Q: What does DFT (r2SCAN) give for BaMg$_3$Pt (Pm$\bar{3}$m, no. 221)?
A: The interband imaginary permittivity ε″ at 3 eV is 9.6 and the interband imaginary permittivity ε″ at 5 eV is 3.1.

Task: estimate the r2SCAN+rVV10 result for Sn$_5$GeSe$_6$ (C2/m, no. 12).
Answer: interband imaginary permittivity ε″ at 0.5 eV 18, interband imaginary permittivity ε″ at 0.75 eV 17, interband imaginary permittivity ε″ at 1 eV 22, interband imaginary permittivity ε″ at 1.25 eV 27, interband imaginary permittivity ε″ at 1.5 eV 33 and interband imaginary permittivity ε″ at 2 eV 43

Q: What does DFT (r2SCAN) give for Au$_4$Zn$_3$ (Im$\bar{3}$m, no. 229)?
A: The interband imaginary permittivity ε″ at 0.5 eV is 70, the interband imaginary permittivity ε″ at 0.75 eV is 61, the interband imaginary permittivity ε″ at 1 eV is 43, the interband imaginary permittivity ε″ at 1.25 eV is 19, the interband imaginary permittivity ε″ at 1.5 eV is 11 and the interband imaginary permittivity ε″ at 2 eV is 7.6.

Task: estimate the r2SCAN+rVV10 result for La$_2$PS (P4/mmm, no. 123).
Answer: interband imaginary permittivity ε″ at 0.5 eV 7.1, interband imaginary permittivity ε″ at 0.75 eV 2.9, interband imaginary permittivity ε″ at 1 eV 1.0, interband imaginary permittivity ε″ at 1.25 eV 0.59, interband imaginary permittivity ε″ at 1.5 eV 0.71 and interband imaginary permittivity ε″ at 2 eV 2.8

Q: What does DFT (r2SCAN) give for La$_3$Mg$_3$Zn$_8$ (Immm, no. 71)?
A: The interband imaginary permittivity ε″ at 0.5 eV is 86, the interband imaginary permittivity ε″ at 0.75 eV is 55, the interband imaginary permittivity ε″ at 1 eV is 44, the interband imaginary permittivity ε″ at 1.25 eV is 40, the interband imaginary permittivity ε″ at 1.5 eV is 30 and the interband imaginary permittivity ε″ at 2 eV is 20.

Task: estimate the DFT (r2SCAN) result for YAu$_3$In (Pmmn, no. 59).
Answer: interband imaginary permittivity ε″ at 3 eV 8.5 and interband imaginary permittivity ε″ at 5 eV 6.7

Task: estimate the DFT (r2SCAN) result for Pd$_4$Cu$_5$Au (P4/mmm, no. 123).
Answer: interband imaginary permittivity ε″ at 0.5 eV 28, interband imaginary permittivity ε″ at 0.75 eV 36, interband imaginary permittivity ε″ at 1 eV 29, interband imaginary permittivity ε″ at 1.25 eV 31, interband imaginary permittivity ε″ at 1.5 eV 27 and interband imaginary permittivity ε″ at 2 eV 17

Task: estimate the DFT (r2SCAN) result for SrYPd$_2$In$_4$ (Amm2, no. 38).
Answer: interband imaginary permittivity ε″ at 0.5 eV 61, interband imaginary permittivity ε″ at 0.75 eV 43, interband imaginary permittivity ε″ at 1 eV 29, interband imaginary permittivity ε″ at 1.25 eV 23, interband imaginary permittivity ε″ at 1.5 eV 20 and interband imaginary permittivity ε″ at 2 eV 18